formula & symmetry & theory & valence split off energy [eV] & valence spin splitting [meV] & valence spin splitting coefficient α [eV Å] & conduction spin splitting [meV] & conduction spin splitting coefficient α [eV Å] \\
\hline
rock-salt LiCl & Fm-3m & r²SCAN with spin–orbit coupling & 0.13 & 0.00 & 0.00 & 0.00 & 0.00 \\
cesium iodide (CsI) & Fm3̄m & r²SCAN with spin–orbit coupling & 0.99 & 0.00 & 0.00 & 0.00 & 0.00 \\